Computed values

orthorhombic Y2W3O12, substitutional Nb impurity at the W site, Wyckoff 8d, x = 0.14, y = 0.11, z = 0.38 by r2SCAN with HSE06 band edges => number of unpaired spins in charge state +2 1, number of unpaired spins in charge state +1 0.00, number of unpaired spins in charge state -1 0.00
orthorhombic Sr3In9Al2 (space group Immm) by r2SCAN => imaginary part of the dielectric constant due to interband transitions at 0.5 eV 82, imaginary part of the dielectric constant due to interband transitions at 0.75 eV 49, imaginary part of the dielectric constant due to interband transitions at 1 eV 40, imaginary part of the dielectric constant due to interband transitions at 1.25 eV 35, imaginary part of the dielectric constant due to interband transitions at 1.5 eV 29, imaginary part of the dielectric constant due to interband transitions at 2 eV 29
triclinic Bi2NiOsO8 (space group P-1) by r2SCAN+U => magnetization M 0.00 μB per atom
rhombohedral PdPt2Sb2 (space group R-3m), uniaxial [11-20] strain of +2%, laterally clamped by WC => calculated band-gap energy 0.00 eV
tetragonal ScRhCu2 (space group P42/mmc) by r2SCAN => ρ_calc 8.07 g/cm3, E_hull (compound itself excluded from the hull) 150 meV per atom, cohesive energy 4.70 eV per atom, electronic DOS g(EF) 0.51 per eV per atom
orthorhombic KNa2MgH5 (space group Immm) by TASK => electron effective mass m* 0.61 m_e
monoclinic Ag3Au5In (space group C2/m), (001) facet, sites: 1 by RPA, on RPBE's structures => adsorption energy of OH in the random phase approximation 0.54 eV
La6Ni6P16S (space group R3m) by r2SCAN, with independent particles => imaginary part of the film's refractive index at 248 nm 2.24, optical constant n of the film at a wavelength of 248 nm 2.41
trigonal Ti3O (space group P312) by r2SCAN => G-modulus 75 GPa, E-modulus 195 GPa
trigonal Ta2Nb2CN3 (space group P-3m1), substitutional O impurity at the N site (next to 6 Ta), 8.33% O substitution by PBEsol => DOS within ~0.4 eV of EF 0.350 states/eV per atom
tetragonal NbZnGa (space group P4/nmm), (100) facet, 5.5 Å thick by HSE06 => E_vac − EF 4.45 eV
tetragonal CdTiGa2 (space group P4/mmm) by WC => formation energy -0.31 eV per atom